KNaAs3 (Fmmm) by r2SCAN+rVV10 → per-atom electron population of the occupied K(3p) states 6.0, barycentre of the filled part of the K 3p band referenced to the valence band edge E_v -14.81 eV, per-atom electron population of the occupied As(4s) states 1.7, barycentre of the filled part of the As 4s band referenced to the valence band edge E_v -10.99 eV, per-atom electron population of the occupied As(4p) states 3.7, barycentre of the filled part of the As 4p band referenced to the valence band edge E_v -3.13 eV
orthorhombic Ca₆Au₅As (Immm) by r2SCAN → per-atom electron population of the occupied Au(5d) states 9.9, band center ε_5d − E_F of occupied Au states -4.70 eV, per-atom electron population of the occupied As(4s) states 1.8, band center ε_4s − E_F of occupied As states -10.65 eV, per-atom electron population of the occupied As(4p) states 4.9, band center ε_4p − E_F of occupied As states -2.35 eV
tetragonal CoIr₄Ga₅ (P4/mmm) by r2SCAN → per-atom electron population of the occupied Co(3d) states 8.0, band center ε_3d − E_F of occupied Co states -2.04 eV, per-atom electron population of the occupied Ir(5d) states 8.1, band center ε_5d − E_F of occupied Ir states -3.60 eV, per-atom electron population of the occupied Ga(4s) states 1.0, band center ε_4s − E_F of occupied Ga states -8.53 eV
monoclinic WRu₂ (C2/m) by r2SCAN → per-atom electron population of the occupied W(5d) states 4.8, band center ε_5d − E_F of occupied W states -3.01 eV, per-atom electron population of the occupied Ru(4d) states 7.2, band center ε_4d − E_F of occupied Ru states -3.01 eV
monoclinic Tl₂TcCl₄F₂ (C2/m) by r2SCAN+rVV10 → per-atom electron population of the occupied Cl(3p) states 5.3, barycentre of the filled part of the Cl 3p band referenced to the valence band edge E_v -2.48 eV, per-atom electron population of the occupied F(2p) states 5.6, barycentre of the filled part of the F 2p band referenced to the valence band edge E_v -3.85 eV
orthorhombic Ag₄Zn₅Sn (Immm) by r2SCAN → per-atom electron population of the occupied Ag(4d) states 9.9, band center ε_4d − E_F of occupied Ag states -5.22 eV, per-atom electron population of the occupied Zn(3d) states 10, band center ε_3d − E_F of occupied Zn states -7.83 eV, per-atom electron population of the occupied Sn(5s) states 1.8, band center ε_5s − E_F of occupied Sn states -7.20 eV
MnRhIr2 (P4/mmm) by r2SCAN → per-atom electron population of the occupied Mn(3d) states 5.6, band center ε_3d − E_F of occupied Mn states -2.79 eV, per-atom electron population of the occupied Rh(4d) states 8.2, band center ε_4d − E_F of occupied Rh states -3.05 eV, per-atom electron population of the occupied Ir(5d) states 7.9, band center ε_5d − E_F of occupied Ir states -3.35 eV
NiZn15 (P-6m2) by r2SCAN → per-atom electron population of the occupied Ni(3d) states 9.1, band center ε_3d − E_F of occupied Ni states -1.84 eV, per-atom electron population of the occupied Zn(3d) states 10, band center ε_3d − E_F of occupied Zn states -8.12 eV
orthorhombic Y₄CoTe (Pnma) by r2SCAN → per-atom electron population of the occupied Y(4d) states 2.2, band center ε_4d − E_F of occupied Y states -1.56 eV, per-atom electron population of the occupied Co(3d) states 7.8, band center ε_3d − E_F of occupied Co states -1.92 eV, per-atom electron population of the occupied Te(5s) states 1.6, band center ε_5s − E_F of occupied Te states -12.49 eV
monoclinic Ca₃Ge₃Si (C2/m) by r2SCAN → per-atom electron population of the occupied Ge(4s) states 1.6, band center ε_4s − E_F of occupied Ge states -8.61 eV, per-atom electron population of the occupied Ge(4p) states 3.4, band center ε_4p − E_F of occupied Ge states -2.86 eV, per-atom electron population of the occupied Si(3p) states 3.0, band center ε_3p − E_F of occupied Si states -4.02 eV
hexagonal Ag₃In₅ (P6₃/mcm) by r2SCAN → per-atom electron population of the occupied Ag(4d) states 9.8, band center ε_4d − E_F of occupied Ag states -5.27 eV, per-atom electron population of the occupied In(5s) states 1.4, band center ε_5s − E_F of occupied In states -4.91 eV, per-atom electron population of the occupied In(5p) states 2.0, band center ε_5p − E_F of occupied In states -3.60 eV
VNiIr2 (R-3m) by r2SCAN → per-atom electron population of the occupied V(3d) states 3.9, band center ε_3d − E_F of occupied V states -2.68 eV, per-atom electron population of the occupied Ni(3d) states 8.8, band center ε_3d − E_F of occupied Ni states -2.09 eV, per-atom electron population of the occupied Ir(5d) states 7.9, band center ε_5d − E_F of occupied Ir states -3.96 eV
monoclinic Cs₄ZnO₃ (P2₁/c) by r2SCAN+rVV10 → per-atom electron population of the occupied Cs(5p) states 5.9, barycentre of the filled part of the Cs 5p band referenced to the valence band edge E_v -8.42 eV, per-atom electron population of the occupied Zn(3d) states 9.9, barycentre of the filled part of the Zn 3d band referenced to the valence band edge E_v -5.03 eV, per-atom electron population of the occupied O(2p) states 5.4, barycentre of the filled part of the O 2p band referenced to the valence band edge E_v -1.02 eV
orthorhombic LuCmSe₃ (Cmcm) by r2SCAN+rVV10 → per-atom electron population of the occupied Se(4p) states 4.6, barycentre of the filled part of the Se 4p band referenced to the valence band edge E_v -2.53 eV
La2Ni3In5 (Cmc21) by r2SCAN → per-atom electron population of the occupied La(5d) states 2.3, band center ε_5d − E_F of occupied La states -2.33 eV, per-atom electron population of the occupied La(4f) states 0.2, band center ε_4f − E_F of occupied La states -1.37 eV, per-atom electron population of the occupied Ni(3d) states 8.9, band center ε_3d − E_F of occupied Ni states -1.56 eV
tetragonal SrAu₃In₄ (P4/mmm) by r2SCAN → per-atom electron population of the occupied Au(5d) states 9.6, band center ε_5d − E_F of occupied Au states -4.95 eV, per-atom electron population of the occupied In(5s) states 1.3, band center ε_5s − E_F of occupied In states -5.50 eV, per-atom electron population of the occupied In(5p) states 2.2, band center ε_5p − E_F of occupied In states -3.39 eV